CuAgMnSiS₄ [I4̄, no. 82]
functional: HSE06
unit cell volume (Z = 2): 323.5 Å³

W₃Ta [Pm3̄n, no. 223]
functional: PBEsol
unit cell volume: 131.5 Å³
number of formula units Z: 2
volume per atom: 16.43 Å³